Compound; Space group; System; Theory; Remark; Result
delta-strontium metasilicate; -; hole-type charge carriers; HSE06 with spin–orbit coupling; -; "maximum PF/τ at room temperature 10 ×10¹⁰ W/(m K² s); maximum PF/τ at 600 K 9.8 ×10¹⁰ W/(m K² s); maximum PF/τ at 900 K 8.4 ×10¹⁰ W/(m K² s)"
BaSrAuP; No. 216; electron transport; HSE06 with spin–orbit coupling; -; "maximum PF/τ at room temperature 20 ×10¹⁰ W/(m K² s); maximum PF/τ at 600 K 54 ×10¹⁰ W/(m K² s); maximum PF/τ at 900 K 93 ×10¹⁰ W/(m K² s)"
GaSe2; No. 2; electron transport; HSE06 with spin–orbit coupling; -; "maximum PF/τ at room temperature 6.9 ×10¹⁰ W/(m K² s); maximum PF/τ at 600 K 21 ×10¹⁰ W/(m K² s); maximum PF/τ at 900 K 38 ×10¹⁰ W/(m K² s)"
Sr3MoO6; No. 12; hole-type charge carriers; r2SCAN with spin–orbit coupling; -; "maximum PF/τ at room temperature 13 ×10¹⁰ W/(m K² s); maximum PF/τ at 600 K 25 ×10¹⁰ W/(m K² s); maximum PF/τ at 900 K 28 ×10¹⁰ W/(m K² s)"
ordered CaSe0.25S0.75; No. 123; hole-type charge carriers; r2SCAN with spin–orbit coupling; -; "maximum PF/τ at room temperature 5.5 ×10¹⁰ W/(m K² s); maximum PF/τ at 600 K 15 ×10¹⁰ W/(m K² s); maximum PF/τ at 900 K 29 ×10¹⁰ W/(m K² s)"
D024 ZrPt3; P63/mmc; holes; r2SCAN with spin–orbit coupling; The undoped crystal's own electrons and holes change the coefficient by 10 μV/K or more up to 10²⁰ per cm³ at 300 K, up to 10²¹ at 600 K and up to 10²¹ at 900 K, and the second set's often at heavier doping and lower temperature too. Those values, of which some even have their sign reversed, hang on the overlap, and on giving electrons and holes the same relaxation time. HSE06 gives these bands no gap; "maximum PF/τ at room temperature 1e-05 ×10¹⁰ W/(m K² s); maximum PF/τ at 600 K 1.1 ×10¹⁰ W/(m K² s); maximum PF/τ at 900 K 4.8 ×10¹⁰ W/(m K² s)"
CaBiSbO6; No. 163; hole-type charge carriers; r2SCAN with spin–orbit coupling; The holes are so heavy that they may hop rather than move in bands, which the calculation assumes; "maximum PF/τ at room temperature 13 ×10¹⁰ W/(m K² s); maximum PF/τ at 600 K 18 ×10¹⁰ W/(m K² s)"
ordered CaSe0.5S0.5; No. 166; hole-type charge carriers; HSE06 with spin–orbit coupling; -; maximum PF/τ at room temperature with a Seebeck coefficient of at least 100 μV/K in magnitude 4.8 ×10¹⁰ W/(m K² s)
BaCaTaN3; No. 63; electron transport; HSE06 with spin–orbit coupling; -; "maximum PF/τ at room temperature 6.8 ×10¹⁰ W/(m K² s); maximum PF/τ at 600 K 19 ×10¹⁰ W/(m K² s); maximum PF/τ at 900 K 42 ×10¹⁰ W/(m K² s)"
lautite (CuAsS); -; hole-type charge carriers; r2SCAN with spin–orbit coupling; The undoped crystal's own electrons and holes change the coefficient by 10 μV/K or more up to 10¹⁹ per cm³ at 300 K, up to 10²⁰ at 600 K and up to 10²⁰ at 900 K, and the second set's often at heavier doping and lower temperature too. Those values, of which some even have their sign reversed, hang on the overlap, and on giving electrons and holes the same relaxation time. r2SCAN can close a real gap. HSE06 gives these bands a gap of 0.57 eV; maximum PF/τ at 600 K with a Seebeck coefficient of at least 100 μV/K in magnitude 18 ×10¹⁰ W/(m K² s)
ordered CdSe0.25S0.75; No. 160; hole-type charge carriers; HSE06 with spin–orbit coupling; -; "maximum PF/τ at room temperature 3.2 ×10¹⁰ W/(m K² s); maximum PF/τ at 600 K 9.0 ×10¹⁰ W/(m K² s); maximum PF/τ at 900 K 18 ×10¹⁰ W/(m K² s)"
gallium(III) telluride (Ga2Te3); No. 44; electron transport; r2SCAN with spin–orbit coupling; The undoped crystal's own electrons and holes change the coefficient by 10 μV/K or more up to 10¹⁸ per cm³ at 600 K and up to 10¹⁹ at 900 K, and the second set's often at heavier doping and lower temperature too. Those values hang on the gap, and on giving electrons and holes the same relaxation time. r2SCAN usually makes a gap too narrow. HSE06 gives these bands a gap of 0.92 eV; "maximum PF/τ at room temperature 15 ×10¹⁰ W/(m K² s); maximum PF/τ at 600 K 49 ×10¹⁰ W/(m K² s); maximum PF/τ at 900 K 88 ×10¹⁰ W/(m K² s)"
kyanite (Al2SiO5); No. 2; hole-type charge carriers; HSE06 with spin–orbit coupling; -; "maximum PF/τ at room temperature 12 ×10¹⁰ W/(m K² s); maximum PF/τ at 600 K 19 ×10¹⁰ W/(m K² s); maximum PF/τ at 900 K 22 ×10¹⁰ W/(m K² s)"
KNaMoO2F4; No. 129; electron transport; HSE06 with spin–orbit coupling; The electrons are so heavy that they may hop rather than move in bands, which the calculation assumes; "maximum PF/τ at room temperature 7.4 ×10¹⁰ W/(m K² s); maximum PF/τ at 600 K 5.9 ×10¹⁰ W/(m K² s); maximum PF/τ at 900 K 4.4 ×10¹⁰ W/(m K² s)"
ordered ZrTe0.5S1.5; No. 12; hole-type charge carriers; HSE06 with spin–orbit coupling; -; "maximum PF/τ at room temperature 9.1 ×10¹⁰ W/(m K² s); maximum PF/τ at 600 K 19 ×10¹⁰ W/(m K² s); maximum PF/τ at 900 K 26 ×10¹⁰ W/(m K² s)"
silver cyanate (AgOCN); No. 11; hole-type charge carriers; r2SCAN with spin–orbit coupling; -; "maximum PF/τ at room temperature 15 ×10¹⁰ W/(m K² s); maximum PF/τ at 600 K 33 ×10¹⁰ W/(m K² s); maximum PF/τ at 900 K 47 ×10¹⁰ W/(m K² s)"